r²SCAN+rVV10 predicts that FeSrSi (P4/nmm, No. 129) has a mean Bader charge (Sr) of 1.21 e, a mean Bader charge (Fe) of 0.01 e and a mean Bader charge (Si) of -1.22 e. r²SCAN predicts that Al₂GaRhSc₃Si₂ (Amm2, No. 38) has a mean Bader charge (Sc) of 1.52 e, a mean Bader charge (Rh) of -3.00 e, a mean Bader charge (Ga) of -0.23 e, a mean Bader charge (Al) of 1.53 e and a mean Bader charge (Si) of -2.19 e.